{"formula": "Ca2Pt4GeSb3", "sg": "P-4m2", "xc": "DFT (r2SCAN)", "resistivity times mean free path along worst axis [×10⁻¹⁶ Ω m²]": 20.7}
{"formula": "La2Pd3Zn4In", "sg": "P-4m2", "xc": "DFT (r2SCAN)", "shear modulus [GPa]": 17.6, "Young's modulus [GPa]": 49.7, "Poisson ratio": 0.41, "density [g/cm³]": 8.05, "hydrostatic bulk modulus [GPa]": 90.0, "universal anisotropy index": 1.1}
{"formula": "(010)-oriented Al2GaN3 surface", "sg": "Imm2", "xc": "DFT (r2SCAN)", "surface energy [J/m²]": 2.3}
{"formula": "monolayer GaTe on W(100)", "xc": "r2SCAN+rVV10 with HSE06 band edges", "remark": "the sheet didn't stay whole; this method failed a lab check: a barrier's change between two contacts, against spectra", "electron barrier [eV]": 1.263, "hole barrier [eV]": 0.86}
{"formula": "Ga2Pd5Sr", "sg": "Immm", "case": "ε_biax = -2.4% in the (100) plane", "xc": "DFT (PBEsol)", "volume [Å³ per atom]": 17}
{"formula": "CdMgSi", "sg": "Pnma", "xc": "DFT (r2SCAN)", "energy of formation [eV per atom]": 0.1}
{"formula": "Ca2YGaTe5", "sg": "Cmc21", "case": "(100) surface, ending in Ca2YGaTe5 over Ca2YGaTe5", "xc": "r2SCAN+rVV10", "surface energy [J/m²]": 0.7}
{"formula": "β-Li3TaO4", "sg": "C2/c", "case": "Li migration by the vacancy mechanism, charge: 1, path: the easiest that leads in all three directions", "xc": "r2SCAN on a learned potential's paths", "migration barrier in all three directions [eV]": 0.50}